Simulation summary

## Mg$_{4}$CuPdGe$_{2}$ (P$\bar{6}$m2)
BEEF-vdW results
calculated band gap: 0.00 eV